CaZnSn (P6₃mc, no. 186) / DFT (r2SCAN) / sum of the 0 K compliance matrix elements S11 and S12: 7.85 1/TPa / s13(0 K): -3.11 1/TPa / s33(0 K): 17.2 1/TPa